At the r2SCAN level, Li2AlO4B in P21/c shows a mean Bader basin volume (Li) of 3.1 Å³, a mean Bader basin volume (Al) of 3.5 Å³, a mean Bader basin volume (B) of 1.6 Å³ and a mean Bader basin volume (O) of 17.4 Å³.
At the r²SCAN+U level, BaSrCeCrO6 in P1 shows a mean Bader basin volume (Ba) of 21.7 Å³, a mean Bader basin volume (Sr) of 17.1 Å³, a mean Bader basin volume (Ce) of 14.8 Å³, a mean Bader basin volume (Cr) of 6.8 Å³ and a mean Bader basin volume (O) of 13.3 Å³.
According to r²SCAN+rVV10, PaPb2Na3Se6 in C2/m has a mean Bader basin volume (Na) of 9.8 Å³, a mean Bader basin volume (Pb) of 25.3 Å³, a mean Bader basin volume (Pa) of 20.1 Å³ and a mean Bader basin volume (Se) of 37.0 Å³.
According to r2SCAN, Al2Mg7Ba3 in R-3m has a mean Bader basin volume (Ba) of 32.6 Å³, a mean Bader basin volume (Mg) of 23.4 Å³ and a mean Bader basin volume (Al) of 49.5 Å³.
According to r2SCAN, SnIrLa2 in P21/m has a mean Bader basin volume (La) of 24.5 Å³, a mean Bader basin volume (Ir) of 30.9 Å³ and a mean Bader basin volume (Sn) of 35.8 Å³.
At the r2SCAN level, Rh3NiMg4 in R-3m shows a mean Bader basin volume (Mg) of 5.2 Å³, a mean Bader basin volume (Ni) of 19.6 Å³ and a mean Bader basin volume (Rh) of 25.2 Å³.
At the r2SCAN level, In2Y3La in Pmc21 shows a mean Bader basin volume (La) of 28.5 Å³, a mean Bader basin volume (Y) of 20.7 Å³ and a mean Bader basin volume (In) of 43.3 Å³.
At the r2SCAN level, Ni4CoBa2Ge4 in C2/m shows a mean Bader basin volume (Ba) of 27.7 Å³, a mean Bader basin volume (Co) of 11.7 Å³, a mean Bader basin volume (Ni) of 14.9 Å³ and a mean Bader basin volume (Ge) of 21.4 Å³.
At the r2SCAN level, Au2Ca4Ge in R-3m shows a mean Bader basin volume (Ca) of 15.6 Å³, a mean Bader basin volume (Au) of 44.7 Å³ and a mean Bader basin volume (Ge) of 34.4 Å³.
According to r2SCAN, TaNbMoFe in F-43m has a mean Bader basin volume (Ta) of 15.5 Å³, a mean Bader basin volume (Nb) of 14.4 Å³, a mean Bader basin volume (Mo) of 18.0 Å³ and a mean Bader basin volume (Fe) of 14.3 Å³.
At the r2SCAN level, Pd6BP in P-31c shows a mean Bader basin volume (Pd) of 16.2 Å³, a mean Bader basin volume (B) of 6.1 Å³ and a mean Bader basin volume (P) of 11.8 Å³.
At the r²SCAN+U level, RbNa2Fe3P4O14Cl in C2/c shows a mean Bader basin volume (Rb) of 25.9 Å³, a mean Bader basin volume (Na) of 8.6 Å³, a mean Bader basin volume (Fe) of 10.5 Å³, a mean Bader basin volume (P) of 2.8 Å³, a mean Bader basin volume (O) of 15.2 Å³ and a mean Bader basin volume (Cl) of 26.2 Å³.